At the r²SCAN level, RuIrCaGe2 in I-4m2, #119 (on the lattice of CaCoRuGe2) shows a frequency of the lowest Γ-point optical mode (negative values denote imaginary frequencies) of 128.0 1/cm.
According to PET-MAD-S 1.6 (machine-learned potential), Ga2GeSe in I-42d has a frequency of the lowest Γ-point optical mode (negative values denote imaginary frequencies) of 65.83 1/cm, a directionally averaged lattice thermal conductivity κL at 300 K of 8.777 W/m·K, a basal-plane (⊥ c) lattice thermal conductivity at T = 300 K of 8.802 W/m·K, a phonon thermal conductivity along the c-axis at 300 K of 8.728 W/m·K and an average lattice thermal conductivity of the isotopically pure crystal at 300 K of 8.965 W/m·K.
At the GGA-PBEsol level, Ca2CN2Cl2 in C2/m, #12 shows a frequency of the lowest Γ-point optical mode (negative values denote imaginary frequencies) of 119.3 1/cm, an average high-frequency dielectric constant of 3.409, a directionally averaged lattice thermal conductivity κL at 300 K of 4.076 W/m·K, an average lattice thermal conductivity of the isotopically pure crystal at 300 K of 4.137 W/m·K and a directionally averaged long-wavelength refractive index of 1.847.
At the GGA-PBEsol level, Cu2GeS2Se in Imm2 shows a frequency of the lowest Γ-point optical mode (negative values denote imaginary frequencies) of 67.54 1/cm, a directionally averaged lattice thermal conductivity κL at 300 K of 7.009 W/m·K and an average lattice thermal conductivity of the isotopically pure crystal at 300 K of 7.098 W/m·K.
According to PET-OMAD-S (machine-learned potential), Cd2STe in Pmn21 (at 1 GPa) has a frequency of the lowest Γ-point optical mode (negative values denote imaginary frequencies) of 28.16 1/cm.
At the GGA-PBEsol level, CdKP in P63/mmc, #194 shows a frequency of the lowest Γ-point optical mode (negative values denote imaginary frequencies) of 47.81 1/cm.
At the r²SCAN level, SnCr2CdO6 in R3, #146 shows a frequency of the lowest Γ-point optical mode (negative values denote imaginary frequencies) of 115.3 1/cm.
According to r²SCAN, Sn4SSe2Te in Cmmm has a frequency of the lowest Γ-point optical mode (negative values denote imaginary frequencies) of -60.37 1/cm.
At the PET-OMat-S (machine-learned potential) level, NaCl-type zinc selenide (+3% biaxial strain in the (001) plane, other dimensions held) shows a frequency of the lowest Γ-point optical mode (negative values denote imaginary frequencies) of -90.05 1/cm.
According to PET-MAD-S 1.6 (machine-learned potential), AuHf4SiC2 in P-6m2, #187 has a frequency of the lowest Γ-point optical mode (negative values denote imaginary frequencies) of 50.33 1/cm.
At the PET-OMat-S (machine-learned potential) level, V2NbN in C2/m, #12 shows a frequency of the lowest Γ-point optical mode (negative values denote imaginary frequencies) of 189.4 1/cm.
At the GGA-PBEsol level, AuK2Br2Cl2 in Cmmm, #65 shows a frequency of the lowest Γ-point optical mode (negative values denote imaginary frequencies) of 47.73 1/cm.
At the GGA-PBEsol level, Al3RhPtRu in Amm2, #38 shows a frequency of the lowest Γ-point optical mode (negative values denote imaginary frequencies) of 81.42 1/cm.
At the GGA-PBEsol level, In2Ni3Ca in P6/mmm, #191 shows a frequency of the lowest Γ-point optical mode (negative values denote imaginary frequencies) of -83.93 1/cm.
At the r²SCAN level, Al5P2AsSb2 in R3m, #160 shows a frequency of the lowest Γ-point optical mode (negative values denote imaginary frequencies) of 45.15 1/cm.
At the GGA-PBEsol level, AlV3 in P4/mmm, #123 (-1.6% biaxial strain in the (100) plane) shows a frequency of the lowest Γ-point optical mode (negative values denote imaginary frequencies) of 184.1 1/cm.
According to SevenNet-0 (machine-learned potential), Ga3InPSb3 in P3m1, #156 has a frequency of the lowest Γ-point optical mode (negative values denote imaginary frequencies) of 31.40 1/cm.
At the vdW-DF level, Ga2Ir2Sc in I4/mmm, #139 shows a frequency of the lowest Γ-point optical mode (negative values denote imaginary frequencies) of 55.29 1/cm.
At the GGA-PBEsol level, calcium magnesium silicide in F-43m, #216 shows a frequency of the lowest Γ-point optical mode (negative values denote imaginary frequencies) of 229.3 1/cm and a signed birefringence (nε − nω) of 0.000.
At the GGA-PBEsol level, TlKRb2Br4 in P2/m, #10 shows a frequency of the lowest Γ-point optical mode (negative values denote imaginary frequencies) of 28.92 1/cm, an average high-frequency dielectric constant of 3.072 and a directionally averaged long-wavelength refractive index of 1.753.
According to rVV10, sodium tin trichloride in Cmc21, #36 has a frequency of the lowest Γ-point optical mode (negative values denote imaginary frequencies) of 33.36 1/cm.
According to PET-OMat-S (machine-learned potential), Pb4CaTe5 in I4/mmm has a frequency of the lowest Γ-point optical mode (negative values denote imaginary frequencies) of 18.11 1/cm.
At the DFT-LDA level, SnCd3Te4 in I-42m, #121 shows a frequency of the lowest Γ-point optical mode (negative values denote imaginary frequencies) of 22.46 1/cm.
According to HSE, Cd2Pb4S3Se3 in C2/m, #12 (+0.75% uniaxial strain along [010]) has a frequency of the lowest Γ-point optical mode (negative values denote imaginary frequencies) of -49.39 1/cm.